Simulation summary

Compound	Symmetry	Theory	Coefficient of the T-linear term in the electronic heat capacity [mJ/(mol K²)]
SnV2	I4/mmm	PBEsol+DMFT	6.882